Calculated properties

r2SCAN meta-GGA gives Co4 Mn1 Se8 [F-43m, No. 216] (temp. 300 K) (remark: metallic, and in good metals electrons carry most of the heat; the lattice part leaves out scattering by electrons, so may be too high) a phonon thermal conductivity of 8.4 W m-1 K-1, an isotopically pure lattice thermal conductivity of 8.6 W m-1 K-1, a lattice contribution to the thermal conductivity with 100 nm grains of 4.2 W m-1 K-1, a lattice component of thermal diffusivity of 4.2 mm²/s, a ρc_v of 1.99 MJ/(m³ K) and a heat-capacity-weighted relative anharmonic linewidth (% of phonon frequency) of 0.68.

r2SCAN meta-GGA gives Li2GaAlSe4 [I-4] (at 300 K) a phonon thermal conductivity of 10 W m-1 K-1, an isotopically pure lattice thermal conductivity of 10 W m-1 K-1, a lattice contribution to the thermal conductivity with 100 nm grains of 4.7 W m-1 K-1, a lattice component of thermal diffusivity of 6.3 mm²/s, a ρc_v of 1.60 MJ/(m³ K) and a heat-capacity-weighted relative anharmonic linewidth (% of phonon frequency) of 1.0.

r2SCAN+rVV10 gives ordered Mg0.25Cd0.75S [P-43m, No. 215] (temp. 300 K) a phonon thermal conductivity of 7.8 W m-1 K-1, an isotopically pure lattice thermal conductivity of 8.0 W m-1 K-1, a lattice contribution to the thermal conductivity with 100 nm grains of 3.6 W m-1 K-1, a lattice component of thermal diffusivity of 5.0 mm²/s, a ρc_v of 1.55 MJ/(m³ K) and a heat-capacity-weighted relative anharmonic linewidth (% of phonon frequency) of 1.3.

r2SCAN meta-GGA predicts that CaIn2O4 [Cmcm] (at 300 K) has an a-axis lattice thermal conductivity of 8.6 W m-1 K-1, a b-direction phonon thermal conductivity k_ph of 6.9 W m-1 K-1 and a lattice thermal conductivity along the c axis of 5.9 W m-1 K-1.

r2SCAN meta-GGA predicts that Ag6 Ge1 O8 Se1 [I4_1/amd, No. 141] (temp. 300 K) has a phonon thermal conductivity of 1.0 W m-1 K-1, an isotopically pure lattice thermal conductivity of 1.0 W m-1 K-1, a lattice contribution to the thermal conductivity with 100 nm grains of 0.94 W m-1 K-1, a lattice component of thermal diffusivity of 0.43 mm²/s, a ρc_v of 2.36 MJ/(m³ K) and a heat-capacity-weighted relative anharmonic linewidth (% of phonon frequency) of 5.4.

r2SCAN meta-GGA gives σ-Ta2Al [P42/mnm] (at 300 K) (remark: metallic, and in good metals electrons carry most of the heat; the lattice part leaves out scattering by electrons, so may be too high) an a-axis lattice thermal conductivity of 16 W m-1 K-1, a b-direction phonon thermal conductivity k_ph of 16 W m-1 K-1 and a lattice thermal conductivity along the c axis of 33 W m-1 K-1. Experimentally, it has a thermal conductivity of 11.1 W/(m K).

r2SCAN+rVV10 gives I3 Rh1 Te6 [R-3c, No. 167] (temp. 300 K) an a-axis lattice thermal conductivity of 0.48 W m-1 K-1, a b-direction phonon thermal conductivity k_ph of 0.48 W m-1 K-1 and a lattice thermal conductivity along the c axis of 1.8 W m-1 K-1.

r2SCAN meta-GGA predicts that Ag2 Ge1 Mg1 S4 [Pmn2_1, No. 31] (temp. 300 K) has an a-axis lattice thermal conductivity of 1.4 W m-1 K-1, a b-direction phonon thermal conductivity k_ph of 0.71 W m-1 K-1 and a lattice thermal conductivity along the c axis of 0.94 W m-1 K-1.

r2SCAN meta-GGA gives layered hexagonal MgMoN2 (temp. 600 K) a phonon thermal conductivity of 25 W m-1 K-1, an isotopically pure lattice thermal conductivity of 27 W m-1 K-1, a lattice contribution to the thermal conductivity with 100 nm grains of 18 W m-1 K-1, a lattice component of thermal diffusivity of 6.5 mm²/s, a ρc_v of 3.85 MJ/(m³ K) and a heat-capacity-weighted relative anharmonic linewidth (% of phonon frequency) of 1.0.

r2SCAN meta-GGA predicts that lanthanum oxyorthosilicate [C2/c, No. 15] (temp. 300 K) has an a-axis lattice thermal conductivity of 1.6 W m-1 K-1, a b-direction phonon thermal conductivity k_ph of 1.9 W m-1 K-1 and a lattice thermal conductivity along the c axis of 1.9 W m-1 K-1.

r2SCAN+U predicts that Ni1 O4 Te1 [Imma, No. 74] (temp. 600 K) has an a-axis lattice thermal conductivity of 5.3 W m-1 K-1, a b-direction phonon thermal conductivity k_ph of 9.7 W m-1 K-1 and a lattice thermal conductivity along the c axis of 4.8 W m-1 K-1.

r2SCAN+U gives FeGaRuO6 [P-31c] (at 600 K) (remark: metallic, and in good metals electrons carry most of the heat; the lattice part leaves out scattering by electrons, so may be too high) a phonon thermal conductivity of 2.7 W m-1 K-1, an isotopically pure lattice thermal conductivity of 2.7 W m-1 K-1, a lattice contribution to the thermal conductivity with 100 nm grains of 2.3 W m-1 K-1, a lattice component of thermal diffusivity of 0.71 mm²/s, a ρc_v of 3.75 MJ/(m³ K) and a heat-capacity-weighted relative anharmonic linewidth (% of phonon frequency) of 5.4.

r2SCAN+rVV10 predicts that chromium sulfur bromide [Pmmn, No. 59] (temp. 300 K) has a phonon thermal conductivity of 10 W m-1 K-1, an isotopically pure lattice thermal conductivity of 11 W m-1 K-1, a lattice contribution to the thermal conductivity with 100 nm grains of 7.0 W m-1 K-1, a lattice component of thermal diffusivity of 6.1 mm²/s, a ρc_v of 1.69 MJ/(m³ K) and a heat-capacity-weighted relative anharmonic linewidth (% of phonon frequency) of 0.73.

r2SCAN+rVV10 gives La3 Mn1 S6 [Cmc2_1, No. 36] (temp. 300 K) a phonon thermal conductivity of 1.7 W m-1 K-1, an isotopically pure lattice thermal conductivity of 1.7 W m-1 K-1, a lattice contribution to the thermal conductivity with 100 nm grains of 1.2 W m-1 K-1, a lattice component of thermal diffusivity of 1.2 mm²/s, a ρc_v of 1.49 MJ/(m³ K) and a heat-capacity-weighted relative anharmonic linewidth (% of phonon frequency) of 2.6.

r2SCAN meta-GGA predicts that Na2 O6 Si2 Zn1 [Fdd2, No. 43] (temp. 600 K) has a phonon thermal conductivity of 1.7 W m-1 K-1, an isotopically pure lattice thermal conductivity of 1.7 W m-1 K-1, a lattice contribution to the thermal conductivity with 100 nm grains of 1.5 W m-1 K-1, a lattice component of thermal diffusivity of 0.59 mm²/s, a ρc_v of 2.88 MJ/(m³ K) and a heat-capacity-weighted relative anharmonic linewidth (% of phonon frequency) of 7.3.

r2SCAN+rVV10 gives Ge2 Na2 Se6 Zn1 [I4/mcm, No. 140] (temp. 300 K) a phonon thermal conductivity of 1.0 W m-1 K-1, an isotopically pure lattice thermal conductivity of 1.0 W m-1 K-1, a lattice contribution to the thermal conductivity with 100 nm grains of 0.86 W m-1 K-1, a lattice component of thermal diffusivity of 0.67 mm²/s, a ρc_v of 1.54 MJ/(m³ K) and a heat-capacity-weighted relative anharmonic linewidth (% of phonon frequency) of 5.8.

r2SCAN+U gives Bi1 Ni1 O6 Sb1 [P4_2nm, No. 102] (temp. 600 K) an a-axis lattice thermal conductivity of 6.7 W m-1 K-1, a b-direction phonon thermal conductivity k_ph of 6.7 W m-1 K-1 and a lattice thermal conductivity along the c axis of 7.3 W m-1 K-1.

r2SCAN meta-GGA gives calcium hexafluoroplatinate [P-31c, No. 163] (temp. 300 K) a phonon thermal conductivity of 2.1 W m-1 K-1, an isotopically pure lattice thermal conductivity of 2.1 W m-1 K-1, a lattice contribution to the thermal conductivity with 100 nm grains of 1.9 W m-1 K-1, a lattice component of thermal diffusivity of 0.89 mm²/s, a ρc_v of 2.36 MJ/(m³ K) and a heat-capacity-weighted relative anharmonic linewidth (% of phonon frequency) of 4.5.

r2SCAN+rVV10 gives P6 Sn2 Sr5 [Pbam, No. 55] (temp. 600 K) an a-axis lattice thermal conductivity of 1.2 W m-1 K-1, a b-direction phonon thermal conductivity k_ph of 1.2 W m-1 K-1 and a lattice thermal conductivity along the c axis of 2.3 W m-1 K-1.

r2SCAN+rVV10 gives tritin tetroxide [P2_1/c, No. 14] (temp. 600 K) an a-axis lattice thermal conductivity of 1.5 W m-1 K-1, a b-direction phonon thermal conductivity k_ph of 4.7 W m-1 K-1 and a lattice thermal conductivity along the c axis of 6.2 W m-1 K-1.

r2SCAN meta-GGA gives La3 N1 O1 S2 [C2/m, No. 12] (temp. 300 K) a phonon thermal conductivity of 4.9 W m-1 K-1, an isotopically pure lattice thermal conductivity of 4.9 W m-1 K-1, a lattice contribution to the thermal conductivity with 100 nm grains of 3.2 W m-1 K-1, a lattice component of thermal diffusivity of 3.1 mm²/s, a ρc_v of 1.60 MJ/(m³ K) and a heat-capacity-weighted relative anharmonic linewidth (% of phonon frequency) of 1.6.

r2SCAN meta-GGA gives Cd2 Cu1 O8 P2 [P-1, No. 2] (temp. 300 K) a phonon thermal conductivity of 3.9 W m-1 K-1, an isotopically pure lattice thermal conductivity of 3.9 W m-1 K-1, a lattice contribution to the thermal conductivity with 100 nm grains of 2.7 W m-1 K-1, a lattice component of thermal diffusivity of 1.7 mm²/s, a ρc_v of 2.26 MJ/(m³ K) and a heat-capacity-weighted relative anharmonic linewidth (% of phonon frequency) of 2.3.

r2SCAN meta-GGA predicts that Bi1 O6 Rh1 Sr3 [R-3c, No. 167] (temp. 300 K) has an a-axis lattice thermal conductivity of 2.8 W m-1 K-1, a b-direction phonon thermal conductivity k_ph of 2.8 W m-1 K-1 and a lattice thermal conductivity along the c axis of 4.3 W m-1 K-1.

r2SCAN meta-GGA predicts that NaInSi2O6 clinopyroxene (temp. 300 K) has a phonon thermal conductivity of 4.5 W m-1 K-1, an isotopically pure lattice thermal conductivity of 4.5 W m-1 K-1, a lattice contribution to the thermal conductivity with 100 nm grains of 3.4 W m-1 K-1, a lattice component of thermal diffusivity of 1.9 mm²/s, a ρc_v of 2.42 MJ/(m³ K) and a heat-capacity-weighted relative anharmonic linewidth (% of phonon frequency) of 2.5.